Task: estimate the PET-MAD, harmonic, at constant volume, on a structure that the potential relaxed and DFT didn't result for CdZn4O5 [Cmc21].
Answer: harmonic heat capacity at 298 K by a learned potential 203 J/(mol K)

Q: What does r2SCAN give for Mg2OSe [Pmmn]?
A: The isochoric heat capacity (50 K) is 14.0 J/(mol K), the isochoric heat capacity (100 K) is 40.0 J/(mol K), the isochoric heat capacity (200 K) is 71.2 J/(mol K), the isochoric heat capacity (298 K) is 84.0 J/(mol K), the isochoric heat capacity (600 K) is 95.2 J/(mol K) and the isochoric heat capacity (1000 K) is 98.0 J/(mol K).

Q: What does r2SCAN give for Fr3NaCd2F9 [P-3m1]?
A: The energy above hull is 5 meV/atom, the states at Fermi level is 0.24 per eV per atom, the unenhanced Sommerfeld coefficient is 8.5 mJ/(mol K²), the density is 6.56 g/cm³ and the formation energy with spin-orbit coupling is -2.579 eV/atom.

Task: estimate the r2SCAN result for CsCl-type GdZn.
Answer: energy above hull 0.0 meV/atom, cohesive energy 3.09 eV/atom, states at Fermi level 0.61 per eV per atom, unenhanced Sommerfeld coefficient 2.86 mJ/(mol K²) and density 8.03 g/cm³
When GdZn (Pm-3m) is measured, the density is 7.923 g/cm³ (CsCl type, powder, 302 K, X-ray diffraction).

Task: estimate the PBEsol+DMFT result for Sr2NbSnO6 [I4/m].
Answer: electronic heat capacity coefficient γ 27.14 mJ/(mol K²)

Q: What does r2SCAN give for Ti3Ta2B6 [Cmmm]?
A: The energy above hull is 11 meV/atom, the cohesive energy is 7.06 eV/atom, the states at Fermi level is 0.30 per eV per atom, the unenhanced Sommerfeld coefficient is 7.8 mJ/(mol K²), the density is 8.41 g/cm³ and the formation energy with spin-orbit coupling is -0.956 eV/atom.

Task: estimate the r2SCAN result for TaCoNiZn [F-43m].
Answer: energy above hull 11 meV/atom, cohesive energy 4.94 eV/atom, states at Fermi level 0.20 per eV per atom, unenhanced Sommerfeld coefficient 1.92 mJ/(mol K²), density 11.68 g/cm³ and formation energy with spin-orbit coupling -0.237 eV/atom

Task: estimate the PBEsol+DMFT result for the (010) facet of W2Mo2Co [Cm] (slab thickness = 7.8 Å).
Answer: electronic heat capacity coefficient γ 30.940 mJ/(mol K²)